DFT results

crystal & space group & method & remark & total magnetic moment [μB/formula unit] \\
\hline
promethium(III) sulfide & R$\bar{3}$c & r²SCAN & 4f moments left out & 0.00 \\
Mg$_3$NbO$_5$ & P1 & r²SCAN & - & 0.00 \\